Simulation summary

DFT-LDA predicts that rhombohedral Cs4TlNbBr12 (R-3m) (remark: doubtful) has a hole mass (harmonic mean over directions) of 1.596 m_e. GGA-PBEsol predicts that diamond cubic Si (Fd-3m) has a mean electronic relative permittivity of 13.36, a mean lattice thermal conductivity at 300 K of 127.9 W/(m K), a mean lattice thermal conductivity at 300 K with a single isotope of each element of 134.3 W/(m K), a long-wavelength refractive index (mean over directions) of 3.656 and a birefringence (extraordinary less ordinary index) of 0.000. As measured, it has an electronic permittivity of 11.9 (300 K), a thermal conductivity of 1.57 W/(cm K) (rounded guide value) and a refractive index of 3.44 (diamond, at 2500 nm). r²SCAN+rVV10 gives rhombohedral GdYI6 (R3) a density of 4.91 g/cm³, an energy above competing phases of 0 meV/atom and a cohesive energy of 3.78 eV/atom. HSE predicts that SrGe2Br4 (P-3m1) has a calculated band gap of 0.24 eV.